Computed values

r²SCAN+rVV10 predicts that the (102) surface of Ag3GeTe4 [I-42m] has a vacuum work function of 5.09 eV. hybrid DFT (HSE06) predicts that a (110)-oriented surface of Al₂RhRu [Fm3̄m] (slab thickness = 8.4 Å) has a vacuum work function of 4.71 eV. DFT (r2SCAN) gives a (110)-oriented surface of Ir₂TaTi [P4/mmm] (slab thickness = 10.2 Å) a vacuum work function of 4.54 eV. DFT (r2SCAN) predicts that a (211)-oriented surface of FeB-type hafnium monosilicide [Pnma] has a vacuum work function of 3.84 eV. DFT-PBEsol gives a (110)-oriented surface of CsCl-type thorium monoantimonide (slab thickness = 8.1 Å) a vacuum work function of 3.60 eV. DFT (r2SCAN) predicts that a (101̄0)-oriented surface of TiU₃Ge₅ [P6₃/mcm] has a vacuum work function of 3.26 eV. PBEsol+SOC gives the (001) surface of PaCl4 [I41/amd] (5.6 Å film) (remark: doubtful) a vacuum work function of 4.40 eV. DFT (r2SCAN) gives the (310) surface of ZnNiCr4Te8 [F-43m] a vacuum work function of 5.02 eV. DFT (r2SCAN) predicts that the (112) surface of TiIrSi [Pnma] has a vacuum work function of 4.61 eV. DFT (r2SCAN) predicts that the (001) surface of NdRu2P2 [I4/mmm] (ending in Nd over P) has a vacuum work function of 2.84 eV. hybrid DFT (HSE06) predicts that a (112̄0)-oriented surface of Zr₂B [R3m] (slab thickness = 4.8 Å) (remark: doubtful: the cells may differ in a second way, such as a distortion that only some of them made, so their differences needn't come from the stated change) has a vacuum work function of 3.23 eV. DFT (r2SCAN) predicts that the (132) surface of Fe6GaAl5 [Cmmm] has a vacuum work function of 4.73 eV. DFT (r2SCAN) predicts that a (0001)-oriented surface of CuDyGe [P6₃mc] (top layer Dy, then Ge) has a vacuum work function of 3.60 eV. r²SCAN+SOC predicts that a (100)-oriented surface of Pd₇Ti₃ [C2/m] (slab thickness = 6.9 Å) has a vacuum work function of 3.58 eV. DFT (r2SCAN) gives a (102)-oriented surface of Al₉Fe₂ [P2₁/c] a vacuum work function of 4.28 eV. DFT (r2SCAN) gives a (011̄2)-oriented surface of Al₂Ti₅C₃ MAX phase (top layer half a plane of TiC, then Al) a vacuum work function of 3.99 eV.